Task: estimate the r²SCAN result for Pd$_3$YZn$_2$ (P6/mmm).
Answer: colour CIELAB (L*) 82, colour CIELAB (a*) -2, colour CIELAB (b*) 0.00 and colour CIELAB (C*) 2

Task: estimate the r²SCAN result for NbPd$_2$V (P4/mmm).
Answer: colour CIELAB (L*) 82, colour CIELAB (a*) -1, colour CIELAB (b*) 6 and colour CIELAB (C*) 7